DFT results

Ba3Nb2O2(PO4)4 in #2 was studied in r2SCAN + SOC, where its energy separation of the spin-split valence bands equals 0.00 meV, its valence-band spin-splitting coefficient α equals 0.00 eV Å, its magnitude of the conduction-band spin splitting equals 0.00 meV and its k-linear conduction-band spin-splitting coefficient equals 0.00 eV Å.